rock-salt barium telluride in Fm-3m, Na_Ba by r2SCAN+rVV10 with HSE06 band edges (remark: further charges may be stable) => emission linewidth at room temperature for electron capture by the 0 charge state 0.29 eV
Zn2SnO4 in P4122, O vacancy, site 8d at 0.01 0.26 0.76 by r2SCAN with HSE06 band edges (remark: further charges may be stable) => spectral width of the emission at room temperature (h⁺ capture, initial q = +1) 0.62 eV